InPt2Zr2Sb [No. 122] | HSE06 with spin–orbit coupling | undoped electrical conductivity over relaxation time along the a axis at 600 K: 0.00012 ×10¹⁸ per Ω m s | undoped electrical conductivity over relaxation time along the a axis at 900 K: 0.0095 ×10¹⁸ per Ω m s | intrinsic electrical conductivity in the c direction divided by the relaxation time at 600 K: 0.00012 ×10¹⁸ per Ω m s | intrinsic electrical conductivity in the c direction divided by the relaxation time at 900 K: 0.0089 ×10¹⁸ per Ω m s
Sr3GeO [No. 74] | r2SCAN with spin–orbit coupling (remark: The undoped crystal's own electrons and holes change the coefficient by 10 μV/K or more up to 10¹⁸ per cm³ at 600 K and up to 10¹⁹ at 900 K, and the second set's often at heavier doping and lower temperature too. Those values hang on the gap, and on giving electrons and holes the same relaxation time. r2SCAN usually makes a gap too narrow. HSE06 gives these bands a gap of 0.56 eV) | intrinsic electrical conductivity in the c direction divided by the relaxation time at room temperature: 0.00049 ×10¹⁸ per Ω m s | intrinsic electrical conductivity in the c direction divided by the relaxation time at 600 K: 0.071 ×10¹⁸ per Ω m s | intrinsic electrical conductivity in the c direction divided by the relaxation time at 900 K: 0.50 ×10¹⁸ per Ω m s
InCu2BSe4 [No. 82] | HSE06 with spin–orbit coupling | undoped electrical conductivity over relaxation time along the a axis at 900 K: 0.00023 ×10¹⁸ per Ω m s | intrinsic electrical conductivity in the c direction divided by the relaxation time at 900 K: 0.00020 ×10¹⁸ per Ω m s
CdAl4As4S [R3m] | r2SCAN with spin–orbit coupling | σ/τ (undoped, 900 K): 6.2e-05 ×10¹⁸ per Ω m s
GaBiSr2O6 [No. 87] | r2SCAN with spin–orbit coupling (remark: The undoped crystal's own electrons and holes change the coefficient by 10 μV/K or more up to 10¹⁹ per cm³ at 900 K, and the second set's often at heavier doping and lower temperature too. Those values hang on the gap, and on giving electrons and holes the same relaxation time. r2SCAN usually makes a gap too narrow. HSE06 gives these bands a gap of 1.80 eV) | σ/τ (undoped, 600 K): 0.00070 ×10¹⁸ per Ω m s | σ/τ (undoped, 900 K): 0.032 ×10¹⁸ per Ω m s
ScPdLaSe3 [No. 11] | HSE06 with spin–orbit coupling | σ/τ (undoped, 300 K): 0.025 ×10¹⁸ per Ω m s | σ/τ (undoped, 600 K): 0.51 ×10¹⁸ per Ω m s | σ/τ (undoped, 900 K): 1.7 ×10¹⁸ per Ω m s
HoP5 [No. 11] | HSE06 | σ/τ (undoped, 300 K): 3.4e-06 ×10¹⁸ per Ω m s | σ/τ (undoped, 600 K): 0.0061 ×10¹⁸ per Ω m s | σ/τ (undoped, 900 K): 0.099 ×10¹⁸ per Ω m s
SnPtSe4 [No. 12] | HSE06 with spin–orbit coupling | σ/τ (undoped, 600 K): 0.00042 ×10¹⁸ per Ω m s | σ/τ (undoped, 900 K): 0.020 ×10¹⁸ per Ω m s